DFT results

We ran r2SCAN on Pt14MoNb (P4/mmm) and found that its colour CIELAB (L*) is 87, its colour CIELAB (a*) is 0.00, its colour CIELAB (b*) is 2 and its colour CIELAB (C*) is 2.
We ran r2SCAN on Sn3Ga4In2 (C2/m) and found that its colour CIELAB (L*) is 94, its colour CIELAB (a*) is 0.00, its colour CIELAB (b*) is 0.00 and its colour CIELAB (C*) is 0.00.
We ran r2SCAN on IrCa2 (C2/m) and found that its colour CIELAB (L*) is 72, its colour CIELAB (a*) is 3, its colour CIELAB (b*) is 1 and its colour CIELAB (C*) is 3.
We ran r2SCAN on Sn2Pd2Mg3 (C2/m) and found that its colour CIELAB (L*) is 81, its colour CIELAB (a*) is 1, its colour CIELAB (b*) is -1 and its colour CIELAB (C*) is 1.